According to HSE06, YCdRbCl6 (space group #149) has a highest Γ-point phonon frequency of the simulation cell of 256.8 cm^-1. At the r2SCAN level, BiNi2SrSb (space group #11) shows a mass density of 8.22 g/cc.